Calculated properties

Compound & Space group & Method & L* & a* coordinate in CIELAB color space & CIELAB yellow-blue coordinate b* & CIELAB chroma C* \\
\hline
LaCu$_{2}$Au$_{4}$ & I4/mmm, no. 139 & DFT-r2SCAN & 80 & 3 & 5 & 6 \\
antiperovskite La3AlN & Pm-3m & r2SCAN+rVV10 & 79 & 7 & 1 & 8 \\
Sr$_{2}$ZnReO$_{6}$ & I4/m, no. 87 & DFT-r2SCAN & 49 & 0.00 & -7 & 7 \\
Mo$_{5}$SiP$_{2}$ & Immm, no. 71 & DFT-r2SCAN & 76 & 2 & -3 & 3 \\
HfMnZn$_{4}$ & F$\bar{4}$3m, no. 216 & DFT-r2SCAN & 78 & 3 & 4 & 5 \\
HfPd$_{2}$Zn$_{3}$ & P4mm, no. 99 & DFT-r2SCAN & 79 & -1 & 11 & 11 \\
CuAg5Ga4 & C2/m & DFT-r2SCAN & 91 & 0.00 & 1 & 1 \\
ZrNbTc$_{2}$ & P4/mmm, no. 123 & DFT-r2SCAN & 80 & -3 & -2 & 3 \\
YGeS & P4/nmm, no. 129 & DFT-r2SCAN & 76 & 0.00 & 21 & 21 \\
Sn$_{4}$SbAsSe$_{2}$ & P2/m, no. 10 & r2SCAN+rVV10 & 86 & 3 & 1 & 3 \\
Sr$_{2}$CuAu$_{4}$Ga$_{3}$ & P$\bar{4}$m2, no. 115 & DFT-r2SCAN & 86 & -1 & 4 & 4 \\
L21 Co$_{2}$HfGa & - & DFT-r2SCAN & 73 & 2 & -3 & 4 \\
CeFeGe3 & I4mm & DFT-r2SCAN & 77 & -3 & 2 & 4 \\
NaAuSn & Pnma, no. 62 & DFT-r2SCAN & 82 & -2 & 3 & 4 \\
LaPdAuSn$_{2}$ & I$\bar{4}$m2, no. 119 & DFT-r2SCAN & 75 & 1 & 6 & 6 \\
Pt$_{5}$Zn$_{6}$ & Immm, no. 71 & DFT-r2SCAN & 82 & 2 & 6 & 7 \\
CaMg$_{2}$Zn$_{2}$Ga$_{2}$ & R$\bar{3}$m, no. 166 & DFT-r2SCAN & 81 & 0.00 & -2 & 2 \\
Ca2Pd3AuAs4 & P-4m2 & DFT-r2SCAN & 74 & 6 & 16 & 18 \\
Mg2Ag5Sn & I4/mmm & DFT-r2SCAN & 92 & 0.00 & 5 & 5 \\
Ba$_{2}$Sr$_{3}$In$_{5}$Sn & P$\bar{6}$m2, no. 187 & DFT-r2SCAN & 80 & -3 & 7 & 7 \\
La$_{2}$Rh$_{2}$Si & C2/c, no. 15 & DFT-r2SCAN & 77 & 2 & 0.00 & 2 \\
Ti$_{5}$Al$_{2}$C$_{2}$N & R$\bar{3}$m, no. 166 & DFT-r2SCAN & 75 & -1 & 0.00 & 1 \\
CePd2Zn3 & P6/mmm & DFT-r2SCAN & 80 & 2 & 14 & 14 \\
Ni3InGe2 & P6/mmm & DFT-r2SCAN & 80 & -1 & 21 & 21 \\
V$_{6}$CoNi & Pm$\bar{3}$, no. 200 & DFT-r2SCAN & 87 & -1 & 6 & 6 \\
CaAu2BiSb & P21/m & r2SCAN+rVV10 & 79 & -1 & 1 & 2 \\
SrLaPt$_{2}$ & P4/mmm, no. 123 & DFT-r2SCAN & 75 & 0.00 & 2 & 2 \\
Zr$_{2}$Rh & Pnma, no. 62 & DFT-r2SCAN & 75 & 1 & 3 & 3 \\
LaNiOs & Imma, no. 74 & DFT-r2SCAN & 80 & 0.00 & 4 & 4 \\
CaLa2GaO & P4/mmm & DFT-r2SCAN & 78 & 1 & 4 & 5 \\
Ba$_{2}$CuZn$_{3}$Ga$_{4}$ & P$\bar{4}$m2, no. 115 & DFT-r2SCAN & 78 & 4 & 2 & 4 \\
YbOsO3 & Cmcm & DFT-r2SCAN & 50 & 9 & 2 & 9 \\